Calculated properties

| Crystal | Symmetry | System | Theory | Specific surface energy [J/m2] |
|---|---|---|---|---|
| SnO$_{2}$(111) surface | Fdd2, No. 43 | - | r2SCAN meta-GGA | 0.18 |
| Cu$_{2}$PSe$_{4}$(001) surface | I$\bar{4}$2m, No. 121 | half a layer of P termination above 2 Se | r2SCAN meta-GGA | 0.34 |
| CsTeF$_{5}$(110) surface | Pnma, No. 62 | - | r2SCAN+rVV10 | 0.22 |
| TaPtCu(101) surface | Pnma, No. 62 | - | r2SCAN meta-GGA | 2.01 |